First-principles data

PdCo3Ni4Ge4 in P3m1, no. 156
functional: DFT (PBEsol)
unit cell volume (Z = 1): 142.2 Å³

In4GaSb5 in Cm, no. 8
functional: SevenNet-l3i5 (machine-learned potential)
cell volume: 703.8 Å³
number of atoms in the cell: 20

LiCdIrH6 in F-43m, no. 216
functional: HSE06 hybrid DFT
cell volume V: 311.8 Å³
number of atoms in the cell: 36
volume per atom: 8.660 Å³

HoNiAl in P-62m, no. 189
functional: r2SCAN meta-GGA
unit cell volume: 158.7 Å³
number of formula units Z: 3
volume per atom: 17.63 Å³

GaTa4Te4Se4 in F-43m
functional: DFT (PBE)
unit cell volume: 1273 Å³
number of formula units Z: 4

LiBiSnS4 in P4/nnc, no. 126
functional: r²SCAN+rVV10
volume of the unit cell (28 atoms): 674.5 Å³
volume per atom: 24.09 Å³

Hf4SnGeSi2O16 in P-4m2, no. 115
functional: SevenNet-l3i5 (machine-learned potential)
cell volume (24 atoms): 283.5 Å³

MnTi4Te8 in R-3m, no. 166
functional: r²SCAN+rVV10
conventional cell volume (hexagonal axes): 1053 Å³
number of atoms in the cell: 39

Ba2Au3ZnIn4 in P-4m2
functional: r2SCAN meta-GGA
volume of the unit cell: 261.6 Å³
number of formula units Z: 1

Si6SnC2Ge3 in Fmm2, no. 42
functional: DFT-LDA
volume of the conventional unit cell: 860.8 Å³
number of atoms in the cell: 48
volume per atom: 17.93 Å³

CaYPt2 in P4/mmm, no. 123
functional: MS0
unit cell volume (4 atoms): 84.60 Å³

hcp Ag in P63/mmc
functional: SCC-DFTB (tight binding)
unit-cell volume (2 atoms): 38.59 Å³
volume per atom: 19.30 Å³

Sr3TiRu2O9 in Cmmm, no. 65
functional: DFT (PBE)
conventional cell volume (30 atoms): 371.2 Å³

TaW4Mo3 in Cmmm, no. 65
functional: DFT (PBEsol)
volume of the conventional unit cell: 252.0 Å³
number of atoms in the cell: 16

In3Al2NP4 in Cm, no. 8
functional: r²SCAN+rVV10
unit cell volume (Z = 2): 418.7 Å³

Y2CrAlO6 in P4/mmm, no. 123
functional: DFT (PBEsol)
remark: not the ground state
unit cell volume: 103.2 Å³
number of formula units Z: 1

CaMnS2O8 in C2/m
functional: optB88-vdW
unit cell volume: 307.1 Å³
number of formula units Z: 2
volume per atom: 12.80 Å³

SrRh2O4 in P2_1/m, no. 11
functional: r2SCAN meta-GGA
cell volume: 187.2 Å³
number of atoms in the cell: 14

V2CrTi in P4/mmm, no. 123
functional: r2SCAN meta-GGA
unit cell volume (4 atoms): 53.97 Å³

Ba2CaAl2Ge2 in Immm, no. 71
functional: DFT (PBE)
unit-cell volume: 418.9 Å³
number of formula units Z: 2
volume per atom: 29.92 Å³

MgZr2Al in P4/mmm, no. 123
functional: BEEF-vdW
volume of the unit cell (Z = 1): 83.95 Å³

Zr5NbB5 in C2/m, no. 12
functional: HSE06 hybrid DFT
unit cell volume (Z = 2): 333.3 Å³

Mo2V2S3Te5 in P3m1, no. 156
functional: r²SCAN+rVV10
volume of the unit cell: 270.0 Å³
number of formula units Z: 1

Hg2GeTe4 in I-4
functional: r²SCAN+rVV10
unit cell volume (Z = 2): 455.8 Å³

LuMgRhSn in F-43m
functional: DFT (PBE)
volume of the unit cell: 323.5 Å³
number of formula units Z: 4

NbTcSb in F-43m, no. 216
functional: DFT (PBE)
volume of the unit cell: 244.1 Å³
number of atoms in the cell: 12

InGa4Sb5 in I-4, no. 82
functional: DFT (PBEsol)
unit cell volume: 593.3 Å³
number of formula units Z: 2

Pd2CuIn in P4/mmm, no. 123
functional: MS1
volume of the unit cell (Z = 1): 60.09 Å³

CsKCl2 in Cmcm, no. 63
functional: PET-MAD-S 1.6 (machine-learned potential)
conventional cell volume: 573.9 Å³
number of formula units Z: 4

Sc2CoIn8 in P4/mmm, no. 123
functional: PET-OMat-S (machine-learned potential)
volume of the unit cell (Z = 1): 244.9 Å³

InScAl2Sb4 in I-4, no. 82
functional: DFT (PBEsol)
cell volume (Z = 2): 511.1 Å³

CaAg2Tl in Fm-3m
functional: r2SCAN meta-GGA
unit cell volume: 354.7 Å³
number of atoms in the cell: 16